- MgPd6Sb (Fm-3m), (1 1 1) surface: RPBE (remark: on the MgPd3 side of (111), next to Pd) E_a(CH4(g) dissociative adsorption, RPBE) 1.14 eV, transition-state energy E_TS for dissociative adsorption of CH4 with the RPBE functional 1.14 eV, dissociative chemisorption energy of CH4 with fragments on neighbouring sites at the RPBE level 0.75 eV
- Li4NpO5 (I4/m): r²SCAN+rVV10 compression modulus 96 GPa
- V2CN (P-6m2): MGGAC DOS within ~0.2 eV of E_F 0.545 states/eV per atom, ⟨v_F⟩ 4.208 10⁵ m/s
- Nd2NiO4 (I4/mmm): r²SCAN+U (remark: 4f levels left out) E_hull 46 meV per atom, density 7.56 g/cm3, net moment of the non-4f electrons 0.00 μB per formula unit
- MgAl2O4 spinel (Fd-3m), Sc on Mg's site, in the growth that favours it most: r²SCAN with HSE06 band edges (remark: further charges may be stable) defect formation energy of the +1 charge state for E_F at the valence band edge -4.04 eV
- CuMg4Mo6N12 (P312), double counting: fixed, bands: r2scan, kelvin: 600: r²SCAN+DMFT at 600 K with a fixed double counting magnetic-ion contribution to the states at the poorer edge of the DMFT gap (0 if there is no gap or a wide band sets it) 0.00 %
- interface between Pt(111) and Li-ended LiAlO2(101): r²SCAN+rVV10 film–substrate separation 1.91 angstrom
- Ba3In2Si2 (Immm): r2SCAN stiffness matrix element C44 19.9 GPa, stiffness matrix element C55 14.2 GPa, stiffness matrix element C66 28.5 GPa
- YZr2Pd9 (P4/mmm): r2SCAN compression modulus 168 GPa
- RbAgRuCl6 (C2): r²SCAN+rVV10 shifted to the HSE06 gap n_∞ 2.20, electronic part of the relative permittivity (ε_el) 4.84, refractive index at 589 nm 1.96, optical anisotropy Δn in the long-wavelength limit 0.365, birefringence at a wavelength of 589 nm 0.200, absorption threshold for vertical transitions at α = 1 μm⁻¹ 1.47 eV
- 2H-TaS2 (P63/mmc), +2.4% uniaxial strain along [1-100]: HSE06+D3(BJ) calculated VBM–CBM gap 0.00 eV
- C16H13FN2O2 (P-1): r²SCAN+rVV10 hole effective mass at 9° from the a axis 3.0 m0, hole effective mass m_h* at 6° from [010] 7.1 m0
- Sr3Ce2UAs6 (C2/m): r²SCAN+rVV10 calculated VBM–CBM gap 0.00 eV
- RbNCO (R3m): AFQMC cohesive energy of the solid 5.008 eV/atom
- Ga5Al (P21/m): r2SCAN D(E_F) 0.32 per eV per atom
- C12H9InO6 (Pmc21): r²SCAN+rVV10 V_zz at the In nucleus -7.83 ×10²¹ V/m², indium electric field gradient (EFG) asymmetry parameter 0.14, absolute value of the nuclear quadrupole coupling constant of indium 146 MHz, highest-frequency In NQR line 24.3 MHz
- La2P3N7 (C2/c), temperature: 600 K: r2SCAN percentage ratio of third-order to harmonic forces under classical thermal sampling 17, % of heat-carrying phonon scattering from 4ph processes 5, coherence contribution to lattice thermal conductivity in percent 9
- TiF3 (Cmmm): r²SCAN+U m*_h,∥c 7.7 m0, a-axis hole mass m_h,a 12 m0, effective mass of holes in the b direction 14 m0
- Na3NiF6 (P21/c): r²SCAN+U stiffness matrix element C46 -2.6 GPa
- TiSi2 (P3212), Sn dopant on a Ti site, site fraction 1/9: HSE06 substitution energy E_sub 4.38 eV
- ordered SrZn2Al0.5In0.5Si (C2): HSE06 DOS within ~0.4 eV of E_F 0.193 states/eV per atom, maximum zone-centre phonon frequency ω_max of the modelled cell 330.9 cm⁻¹, mixing enthalpy with respect to Imm2 SrZn2AlSi and Imm2 SrZn2InSi 0.584 meV per atom
- amorphous zirconium aluminum titanium oxide (Al/(Zr+Al+Ti) = 0.13, Ti/(Zr+Al+Ti) = 0.12): r²SCAN with HSE06's shift (remark: a learned potential made the glass) calculated optical gap E_opt from Tauc extrapolation 4.519 eV, refractive index at 633 nm 2.157
- CaRh4O8 (R-3m): HSE06 calculated VBM–CBM gap 0.00 eV
- Sr4La2Bi2Zn3NiTa4O24 (P-1): r2SCAN V/N 12.8 Å³ per atom
- PtSi contact on Si(110), with Sc segregation: r²SCAN with HSE06 band edges (remark: this method failed its lab check) Φ_Bn 0.39 eV, Φ_Bp 0.73 eV
- CsK2InP2 (Ibam): r²SCAN+rVV10 formation energy per atom -0.50 eV/atom
- LaRhPtP (P4/nmm): r2SCAN absorptive part of the interband relative permittivity at 0.5 eV 39, absorptive part of the interband relative permittivity at 0.75 eV 29, absorptive part of the interband relative permittivity at 1 eV 23, absorptive part of the interband relative permittivity at 1.25 eV 12, absorptive part of the interband relative permittivity at 1.5 eV 11, absorptive part of the interband relative permittivity at 2 eV 12
- C16H16Ag2F6N2O6S4 (P-1): HSE06 calculated minimum direct energy gap 3.92 eV, bandgap calculated with spin–orbit coupling (SOC) 3.90 eV
- MoNiAl2 (P4/mmm): TM V/N 13.4 Å³ per atom
- Hf2W3Mo2Zn (P4/mmm): r2SCAN shear modulus 102 GPa, elastic modulus 262 GPa
- Zn2GaPN4 (I-4): LDA (remark: without LO-TO splitting) highest phonon wavenumber at q = 0 (without LO–TO splitting) 879 cm⁻¹
- Ga8As7P (F-43m), C on As's site, site 4a at 0 0 0, in the growth that favours it most: r²SCAN with HSE06 band edges defect formation energy of the 0 charge state for E_F at the valence band edge 2.14 eV, defect formation energy of the -1 charge state for E_F at the valence band edge 2.17 eV